Compound, Symmetry, Case, Theory, Total magnetic moment per atom [μ_B/atom], observed
niobium tungsten cobalt germanide (Nb3WCo2Ge3), Amm2, -, HISS, 0.16, -
C4H20MnN2O10S2, P-1, -, r²SCAN+U+rVV10, 0.00, -
gadolinium yttrium phosphide (GdYP2), R-3m, -, r²SCAN, 1.75, -
C8H7EuO9S, P-1, -, r²SCAN+rVV10, 0.23, -
lutetium copper oxide (Lu3CuO5), R-3, -, r²SCAN, 0.00, -
scandium niobium silicide (ScNbSi), I4/mmm, -, r²SCAN, 0.00, -
CaY3CuAu3Si4, P63/mmc, -, GGA-PBEsol, 0.00, -
ordered Co2Si0.5Ge0.5, Pmn21, on the lattice of Ru4SiGe, GGA-PBEsol, 0.53, -
CoMn2V3(PO4)6, P1, -, r²SCAN+U, 0.00, -
VOF2, Imm2, spins parallel, r²SCAN+D3(BJ), 0.25, -
WFe2 intermetallic, Fd-3m, -, LDA, 0.67, -
Fe2CoGa intermetallic, F-43m, -, GGA-PBEsol, 1.25, "Fe2CoGa (L2_1, Fm-3m): saturation moment per atom = 1.27 μB"
C8H16Br2CuN8O2, P21/c, -, r²SCAN+rVV10, 0.03, -
Fe2CoNi4W intermetallic, P4/mmm, 1 + 1 superlattice, GGA-PBEsol, 0.79, -
CoPt intermetallic, P-3m1, "+1% biaxial strain in the (0001) plane, other dimensions held", GGA-PBEsol, 1.06, "unstrained CoPt (tetragonal, P4/mmm): saturation moment per atom = 1.18 μB (low temperature)"
copper platinum sulfide (CuPtS4), C2/c, -, r²SCAN+rVV10, 0.00, -